Calculated properties

We ran r2SCAN on Ti3Ni2Pd (space group P4/mmm, No. 123) and found that its L* (CIELAB colour) is 71, its CIELAB a* (+ red, − green) is 3, its CIELAB b* (+ yellow, − blue) is -3 and its colour coordinate C* (CIELAB) is 4.
We ran r2SCAN on LaNi5Si3 (space group Cmcm, No. 63) and found that its L* (CIELAB colour) is 78, its CIELAB a* (+ red, − green) is -1, its CIELAB b* (+ yellow, − blue) is 7 and its colour coordinate C* (CIELAB) is 7.
When MnCoPdGa (space group F-43m, No. 216) is calculated with r2SCAN, the L* (CIELAB colour) is 78, the CIELAB a* (+ red, − green) is -6, the CIELAB b* (+ yellow, − blue) is 12 and the colour coordinate C* (CIELAB) is 13.
When Zr3Te2S4 (space group P3m1, No. 156) is calculated with r²SCAN+rVV10, the L* (CIELAB colour) is 61, the CIELAB a* (+ red, − green) is 5, the CIELAB b* (+ yellow, − blue) is -2 and the colour coordinate C* (CIELAB) is 5.
We ran r2SCAN on WRu4Al3 (space group I4/mmm, No. 139) and found that its L* (CIELAB colour) is 76, its CIELAB a* (+ red, − green) is 3, its CIELAB b* (+ yellow, − blue) is -2 and its colour coordinate C* (CIELAB) is 4.
We ran r²SCAN+rVV10 on Y6GeTe3S2 (space group C2/m) and found that its L* (CIELAB colour) is 62, its CIELAB a* (+ red, − green) is 2, its CIELAB b* (+ yellow, − blue) is 4 and its colour coordinate C* (CIELAB) is 4.
We ran r2SCAN on Sc3AsS2 (space group P-3m1, No. 164) and found that its L* (CIELAB colour) is 57, its CIELAB a* (+ red, − green) is -8, its CIELAB b* (+ yellow, − blue) is -3 and its colour coordinate C* (CIELAB) is 8.
When Sc2AlGe2 (space group Immm, No. 71) is calculated with r2SCAN, the L* (CIELAB colour) is 77, the CIELAB a* (+ red, − green) is 1, the CIELAB b* (+ yellow, − blue) is 4 and the colour coordinate C* (CIELAB) is 4.
We ran r2SCAN on HfV4Mn5 (space group P4/mmm, No. 123) and found that its L* (CIELAB colour) is 74, its CIELAB a* (+ red, − green) is 2, its CIELAB b* (+ yellow, − blue) is -1 and its colour coordinate C* (CIELAB) is 2.
We ran r2SCAN on BaCu2As2 (space group P4/mmm) and found that its L* (CIELAB colour) is 62, its CIELAB a* (+ red, − green) is -2, its CIELAB b* (+ yellow, − blue) is -4 and its colour coordinate C* (CIELAB) is 5.
We ran r2SCAN on LaRu2B2 (space group I4/mmm, No. 139) and found that its L* (CIELAB colour) is 70, its CIELAB a* (+ red, − green) is -1, its CIELAB b* (+ yellow, − blue) is 2 and its colour coordinate C* (CIELAB) is 3.
We ran r2SCAN on Pd5GeAs (space group P4/mmm, No. 123) and found that its L* (CIELAB colour) is 84, its CIELAB a* (+ red, − green) is -1, its CIELAB b* (+ yellow, − blue) is 8 and its colour coordinate C* (CIELAB) is 8.
We ran r²SCAN+rVV10 on La3Sb2Se (space group P-3m1, No. 164) and found that its L* (CIELAB colour) is 65, its CIELAB a* (+ red, − green) is 0.00, its CIELAB b* (+ yellow, − blue) is 0.00 and its colour coordinate C* (CIELAB) is 0.00.
When HfMoCr4 (space group F-43m, No. 216) is calculated with r2SCAN, the L* (CIELAB colour) is 85, the CIELAB a* (+ red, − green) is -2, the CIELAB b* (+ yellow, − blue) is 2 and the colour coordinate C* (CIELAB) is 3.
We ran r2SCAN on ZrAu2Zn2 (space group Cmcm, No. 63) and found that its L* (CIELAB colour) is 78, its CIELAB a* (+ red, − green) is -1, its CIELAB b* (+ yellow, − blue) is 5 and its colour coordinate C* (CIELAB) is 5.
We ran r2SCAN on SrAu6Bi2 (space group Immm, No. 71) and found that its L* (CIELAB colour) is 81, its CIELAB a* (+ red, − green) is -1, its CIELAB b* (+ yellow, − blue) is 0.00 and its colour coordinate C* (CIELAB) is 1.
We ran r2SCAN on MgPdCuAu (space group F-43m, No. 216) and found that its L* (CIELAB colour) is 83, its CIELAB a* (+ red, − green) is 1, its CIELAB b* (+ yellow, − blue) is 13 and its colour coordinate C* (CIELAB) is 13.
When LiBeB14 (space group Imma) is calculated with r2SCAN, the L* (CIELAB colour) is 46, the CIELAB a* (+ red, − green) is 3, the CIELAB b* (+ yellow, − blue) is -11 and the colour coordinate C* (CIELAB) is 12.
When CaIr2Zn3 (space group P6/mmm, No. 191) is calculated with r2SCAN, the L* (CIELAB colour) is 80, the CIELAB a* (+ red, − green) is 3, the CIELAB b* (+ yellow, − blue) is 13 and the colour coordinate C* (CIELAB) is 13.
When Sc2Ru2In (space group Immm) is calculated with r2SCAN, the L* (CIELAB colour) is 78, the CIELAB a* (+ red, − green) is 1, the CIELAB b* (+ yellow, − blue) is 0.00 and the colour coordinate C* (CIELAB) is 2.
When Mg5Pd2 (space group Ibam, No. 72) is calculated with r2SCAN, the L* (CIELAB colour) is 91, the CIELAB a* (+ red, − green) is 0.00, the CIELAB b* (+ yellow, − blue) is 5 and the colour coordinate C* (CIELAB) is 5.
When Sc3RhAg2 (space group Cmmm, No. 65) is calculated with r2SCAN, the L* (CIELAB colour) is 68, the CIELAB a* (+ red, − green) is 10, the CIELAB b* (+ yellow, − blue) is 9 and the colour coordinate C* (CIELAB) is 13.
We ran r2SCAN on RhPdPt2 (space group P4/mmm) and found that its L* (CIELAB colour) is 90, its CIELAB a* (+ red, − green) is 0.00, its CIELAB b* (+ yellow, − blue) is 3 and its colour coordinate C* (CIELAB) is 3.
We ran r2SCAN on Rh6IrPd (space group C2/m, No. 12) and found that its L* (CIELAB colour) is 92, its CIELAB a* (+ red, − green) is 0.00, its CIELAB b* (+ yellow, − blue) is 2 and its colour coordinate C* (CIELAB) is 2.